First-principles data

[r²SCAN+rVV10] ScMgRbS3 (Cmcm, no. 63): unit cell volume = 584.9 Å³, number of formula units Z = 4
[BEEF-vdW] ordered MgAs0.5P3.5 (P1, no. 1): unit cell volume = 205.2 Å³, number of atoms in the cell = 10, volume per atom = 20.52 Å³
[DFT-HSE06] MnAgCsO3 (P2_1/m, no. 11): volume of the conventional unit cell = 208.1 Å³, number of atoms in the cell = 12, volume per atom = 17.34 Å³
[DFT-r2SCAN] Zn3SSeTe (P3m1, no. 156): volume of the unit cell = 116.7 Å³, number of atoms in the cell = 6
[r²SCAN+rVV10] Ge6S2Se3Te (P2/m, no. 10): unit-cell volume = 260.4 Å³, number of atoms in the cell = 12, volume per atom = 21.70 Å³
[DFT-HSE06] AlAu (Pm-3m, no. 221): cell volume = 32.40 Å³, number of atoms in the cell = 2, volume per atom = 16.20 Å³
[DFT-r2SCAN] TiRa2O4 (C2/m, no. 12): unit cell volume = 531.4 Å³, number of atoms in the cell = 28
[DFT-r2SCAN] AgSbSe (Pnma, no. 62): cell volume (12 atoms) = 354.1 Å³, volume per atom = 29.51 Å³
[DFT-HSE06] ThVO4 (I41/a): unit cell volume (Z = 4) = 309.4 Å³
[DFT-r2SCAN] CaSc2ThO6 (Pmn21): cell volume V = 256.2 Å³, number of atoms in the cell = 20, volume per atom = 12.81 Å³
[DFT-PBEsol] Al8NiCuMo2 (P4/mmm, no. 123): cell volume (12 atoms) = 205.9 Å³
[DFT-r2SCAN] PdNi3Ba2P8 (P-4m2, no. 115): unit cell volume = 253.0 Å³, number of atoms in the cell = 14
[DFT (LDA)] CuAgBr6 (R-3, no. 148): unit cell volume (hexagonal axes) = 586.7 Å³, number of atoms in the cell = 24, volume per atom = 24.44 Å³
[DFT-PBEsol] AuPdSrAs2 (P4/nmm, no. 129): volume of the conventional unit cell = 203.5 Å³, number of formula units Z = 2
[mBEEF] TaZn (P4/nmm): unit cell volume = 65.56 Å³, number of atoms in the cell = 4
[SCAN+rVV10] LiRbCsSb (P2_1/m, no. 11): unit cell volume (8 atoms) = 323.0 Å³
[DFT-r2SCAN] Pd2MgLi3Si2 (R3m, no. 160): volume of the conventional unit cell (hexagonal axes) = 326.6 Å³, number of atoms in the cell = 24
[DFT-PBEsol] SrPd3Ga (P4/nmm): conventional cell volume = 192.3 Å³, number of formula units Z = 2
[r²SCAN+rVV10] SnZn2GeP4 (I-4, no. 82): volume of the conventional unit cell = 336.3 Å³, number of formula units Z = 2
[WC] IrKO2 (P6_3/mmc, no. 194): unit cell volume (8 atoms) = 102.0 Å³
[DFT-r2SCAN] Al3LuO6 (Iba2, no. 45): unit cell volume (160 atoms) = 1666 Å³, volume per atom = 10.41 Å³
[r²SCAN+D4] CdZn2O3 (Cc): cell volume V = 311.7 Å³, number of atoms in the cell = 24
[DFT-PBEsol] SnMgP2 (I-42d, no. 122): volume of the unit cell (16 atoms) = 397.2 Å³
[DFT-r2SCAN] PtFe2Si (F-43m, no. 216): conventional cell volume (Z = 4) = 203.2 Å³